Calculated properties

Sc2SbAsO6 in Pm was studied in r2SCAN, where its volume of the conventional unit cell (10 atoms) equals 146.7 Å³ and its volume per atom equals 14.67 Å³. Within PBEsol, ZrTi3N4 in Pm-3m is found to have a unit cell volume (8 atoms) of 80.40 Å³. Within r2SCAN, Ba2Ca2Au4AsP3 in Cm is found to have a unit cell volume of 565.2 Å³ and a number of atoms in the cell of 24. Within r2SCAN, CaGa2As2O7 in R32 is found to have a cell volume V (hexagonal axes, Z = 3) of 550.5 Å³. Sc5Si3 in P63/mcm was studied in r2SCAN, where its volume of the unit cell equals 314.2 Å³, its number of atoms in the cell equals 16 and its volume per atom equals 19.64 Å³. Within PBE, rhombohedral Pb8S6SeTe in R-3m is found to have a volume of the unit cell (hexagonal axes, 48 atoms) of 1363 Å³. Within r2SCAN, monoclinic HfPdSi in C2/m is found to have a conventional cell volume of 193.1 Å³ and a number of atoms in the cell of 12. Within r2SCAN, orthorhombic BiSbOSe2 in Cmc21 is found to have a volume of the unit cell of 481.6 Å³ and a number of formula units Z of 4. monoclinic Ca2MgSi2O7 (dicalcium magnesium disilicate) in P21/c was studied in r2SCAN, where its unit cell volume equals 589.4 Å³ and its number of atoms in the cell equals 48. alpha-tantalum hemicarbide in P-3m1 was studied in BLYP, where its conventional cell volume (Z = 1) equals 43.17 Å³ and its volume per atom equals 14.39 Å³. Within vdW-DF3-opt2, tetragonal Pb2SiO4 (lead orthosilicate) in I4/mmm is found to have a cell volume V (Z = 2) of 179.5 Å³. monoclinic KAsSe2 in Cc was studied in revTPSS, where its unit-cell volume equals 1051 Å³ and its number of formula units Z equals 8.